DFT results

compound & space group & functional & result \\
\hline
NaAu3ZrTe4 & P-43m & GGA-PBEsol & conventional cell volume 272.6 Å³; number of atoms in the cell 9 \\
Mg$_{2}$CaAs$_{2}$ & P-3m1 & PET-OMat-S (machine-learned potential) & cell volume V 118.8 Å³; number of atoms in the cell 5 \\
Al$_{2}$CoZr$_{6}$ & P-62m & MACE-MPA-0 (machine-learned potential) & volume of the conventional unit cell (Z = 1) 180.2 Å³ \\
NaAs & P4/mmm & GGA-PBEsol & unit cell volume 39.15 Å³; number of atoms in the cell 2; volume per atom 19.58 Å³ \\
Co$_{2}$BaP$_{4}$ & I4/mmm & r²SCAN & unit cell volume 241.2 Å³; number of formula units Z 2; volume per atom 17.23 Å³ \\
Ta$_{2}$LaK$_{2}$O$_{7}$ & I4/mmm & r²SCAN & cell volume (24 atoms) 347.5 Å³; volume per atom 14.48 Å³ \\
P$_{4}$O$_{7}$S & Pmc2$_{1}$ & r2SCAN+rVV10 & volume of the unit cell (Z = 2) 334.8 Å³; volume per atom 13.95 Å³ \\
HgCs$_{2}$Se$_{2}$ & Pbam & GGA-PBE & cell volume (Z = 2) 436.9 Å³ \\